CoFeO(BO₃) warwickite (space group Pnma); HSE06; electronic part of the relative permittivity (εel): 4.20; optical index n: 2.05; optical birefringence: 0.041; reflectivity below the band gap: 0.118; optical polarizability: 8.41 Å³ per formula unit
Ba₂(BO₃)Br (space group P-3m1), substitutional Be on the B site (Be_B); DD-RSH-CAM (remark: further charges may be stable); trap level Et − Ev (0/−): 2.47 eV; trap depth Ec − Et (0/−): 4.41 eV
Zr₂V₃Ru (space group P6₃/mmc); r2SCAN; maximum phonon frequency: 322 cm⁻¹; centroid of the phonon DOS: 188 cm⁻¹; Debye characteristic temperature from the first moment of the phonon spectrum: 361 K; largest frequency gap in the phonon band structure: 8 cm⁻¹; ZPVE: 35.0 meV/atom; cV(298 K): 0.319 kJ/(kg K)
Ti₂MoAl₈Ni (space group P3m1); EAM (force field); volume: 16.5 Å^3/atom
AgCu₂InS₄ (space group I-42m); r2SCAN; theoretical Eg: 0.00 eV
Tl₄WF₇ (space group C2/m); r2SCAN+U; energy above the convex hull: 60 meV/atom; calculated density: 7.59 g/cm3
Tl₅CmS₄ (space group C2/m); HSE06; theoretical smallest direct band-gap energy Eg,dir: 1.02 eV; theoretical energy gap including spin-orbit interaction: 0.81 eV
Y2Pd4Al3 (space group Cmce); r2SCAN; resistivity–mean free path product along the worst axis: 20.4 ×10⁻¹⁶ Ω m²
(100) CaSn₃ surface (space group Pm-3m), terminated by 2 Sn, with CaSn beneath; r2SCAN; work function: 4.39 eV
Nb4WSe10 (space group R3m); r2SCAN+rVV10; volume: 22.1 Å^3/atom
Pb2CdSnSe4 (space group P2/m); r2SCAN; formation energy per atom: -0.59 eV atom⁻¹
Xe(111) (Fm-3m)/GdTaO₄(010) (P2/c) heterointerface; r2SCAN+rVV10 with HSE06 band edges (remark: 4f levels left out); valence band discontinuity ΔEv (positive if higher in Xe): 0.349 eV; conduction band discontinuity ΔEc (positive if higher in Xe): 1.72 eV
Cu4In3AlSe8 (space group P1); r2SCAN shifted to the HSE06 gap; n(0): 2.87; electronic part of the relative permittivity (εel): 8.26; index of refraction at 589 nm: 3.11; long-wavelength birefringence: 0.031; birefringence at 589 nm: 0.068; photon energy at which the direct absorption coefficient reaches 1 μm⁻¹: 1.12 eV
TlCeFeS₃ (space group Cmcm); r2SCAN+rVV10; formation energy per atom: -1.25 eV atom⁻¹
Ba₄As₃ (space group I-43d), spin-orbit: if heavy; r2SCAN with the coupling to phonons (remark: relaxed again to a volume 9% larger than its try's); r2SCAN electronic specific heat coefficient γ, including any spin-orbit correction: 37.02 mJ/(mol K²)
Ca₂Ir₂Ga₃Sn (space group Cm); r2SCAN; small-sphere absorption in water over the 400–700 nm range: 21 μm²/μm³; small-sphere absorption in water over the 700–1350 nm range: 5.9 μm²/μm³
MgIr4Zn2Sn (space group P4/mmm); r2SCAN; theoretical energy gap including spin-orbit interaction: 0.00 eV
Re(0001)/AlN(11−20) interface; r2SCAN+rVV10 with HSE06 band edges; n-type SBH: 2.85 eV
Sr₂CuNiCoFeN₄ (space group P1); r2SCAN; volume: 13.8 Å^3/atom
Cs2SnCl4Br2 (space group I4/mmm); N12 (remark: doubtful: it includes the strain energy of another functional's geometry); formation energy per atom: -1.41 eV atom⁻¹
Pd₃PtS₄ (space group P4₂/m); HSE06; theoretical smallest direct band-gap energy Eg,dir: 0.87 eV; theoretical energy gap including spin-orbit interaction: 0.76 eV; theoretical SOC-corrected minimum direct gap: 0.76 eV
Ta₄Nb₃ (space group P6/mmm), -1.2% equibiaxial strain in (0001); r2SCAN; length of lattice vector a: 5.149 Å; c: 5.544 Å; calculated density: 13.08 g/cm3; average nearest-neighbor distance: 2.691 Å; smallest first-neighbour distance of niobium: 2.574 Å; d_max from Nb to its first coordination shell: 2.574 Å
Rh7Pt2 (space group P-31m); r2SCAN; bulk modulus K: 281 GPa
ScMnAu₂ (space group P4/mmm); PBEsol+SOC (remark: not the ground state); magnetization M: 0.91 Bohr magnetons per atom
TiFeAs₂ (space group P-3m1); r2SCAN; volume: 18.7 Å^3/atom
Zn₂Au₁₀Ga₉Sb₉ (space group Cm), intermediate defect pair; HSE06; electronic DOS in a window of about ±0.4 eV centered on the Fermi energy: 0.310 states/eV per atom
Na₃AuO₂ (space group P4₂/mnm); r2SCAN; average phonon frequency of the Na atoms: 193 cm⁻¹; average phonon frequency of the Au atoms: 90 cm⁻¹; average phonon frequency of the O atoms: 385 cm⁻¹
Y₃Ni₂In₄ (space group P-6); r2SCAN; volume: 21.6 Å^3/atom
Ga₆N₂PAs₃ (space group P3m1); MACE-MPA-0 (machine-learned potential); lowest zone-center optical phonon frequency (negative if imaginary): 39.07 cm⁻¹
SrAgSi₃ (space group I4mm), biaxially strained by +2.4% in the (110) plane, cell otherwise fixed; r2SCAN; average nearest-neighbor distance: 2.723 Å; smallest first-neighbour distance of silver: 2.606 Å; d_max from Ag to its first coordination shell: 2.628 Å
LaTaGe₃ (space group P6₃/mmc); r2SCAN; bulk modulus K: 112 GPa
NbCrSi (space group P-62m); r2SCAN; magnetization M: 0.73 Bohr magnetons per atom